First-principles data

- In0.875Ga0.125As/In0.8125Al0.1875As on In0.875Al0.125As(001): HSE06 + SOC electron barrier from the first layer into the second 0.246 eV, hole barrier from the first layer into the second 0.0917 eV, calculated first layer's gap 0.338 eV, calculated second layer's gap 0.676 eV